{"compound": "Sr2SeS", "space_group": "R-3m", "method": "r2SCAN's bands fitted to HSE06's (with spin-orbit coupling)", "E_CBM − E_VBM of the bands used (HSE06+SOC) [eV]": 3.07}
{"compound": "Ba2SiSb4", "space_group": "I-42d", "system": "temperature: 300, bands: hse06, carriers: holes, doping: 19", "method": "r2SCAN's bands fitted to HSE06's (with spin-orbit coupling)", "E_CBM − E_VBM of the bands used (HSE06+SOC) [eV]": 0.52}
{"compound": "IrRhS3", "space_group": "Pca21", "system": "temperature: 600, bands: hse06, carriers: electrons, doping: 19", "method": "r2SCAN's bands fitted to HSE06's (with spin-orbit coupling)", "E_CBM − E_VBM of the bands used (HSE06+SOC) [eV]": 1.11}
{"compound": "SiAsTe3", "space_group": "R-3", "system": "temperature: 600, bands: hse06, carriers: holes, doping: 19", "method": "r2SCAN's bands fitted to HSE06's (with spin-orbit coupling)", "E_CBM − E_VBM of the bands used (HSE06+SOC) [eV]": 1.61}
{"compound": "chalcopyrite CuBSe2", "method": "r2SCAN's bands fitted to HSE06's (with spin-orbit coupling)", "E_CBM − E_VBM of the bands used (HSE06+SOC) [eV]": 2.33}
{"compound": "CdMgSb4", "space_group": "F222", "system": "temperature: 600, bands: hse06, carriers: holes, doping: 19", "method": "r2SCAN's bands fitted to HSE06's (with spin-orbit coupling)", "E_CBM − E_VBM of the bands used (HSE06+SOC) [eV]": 0.97}